Nb2Fe3Ni [R-3m]
functional: r2SCAN meta-GGA
total spin moment: 0.00 μB/formula unit

Y2CoPt [Amm2]
functional: r2SCAN meta-GGA
magnetic moment: 0.00 μB/formula unit

Al₃RhO₆ [R32, No. 155]
functional: r²SCAN+rVV10
net magnetic moment per f.u.: 0.00 μ_B

InAsSe3 [Pnma]
functional: r²SCAN+rVV10
magnetic moment: 0.00 μB per formula unit

Sn₂Te₅ [P1, No. 1]
functional: r²SCAN+rVV10
net magnetic moment per f.u.: 0.00 μ_B

Fe2AuCo2NiGa2 [P-4m2]
functional: DFT (PBEsol)
remark: another spin order may be lower
net magnetic moment: 7.87 μB/formula unit

LuScNi₂P₂ [P3̄m1, No. 164]
functional: r2SCAN meta-GGA
total magnetic moment: 0.00 μB/formula unit

Nd14Ti15O39S12 [Pmm2]
functional: r2SCAN meta-GGA
remark: 4f moments left out
total spin moment: 0.00 μB per formula unit